First-principles data

compound; symmetry; theory; result
BaMgPO4F; C2/c; r2SCAN; unit-cell volume (32 atoms) 426.8 Å³
(NF4)(BF4); P-43m; r2SCAN+rVV10; "cell volume (10 atoms) 116.4 Å³; volume per atom 11.64 Å³"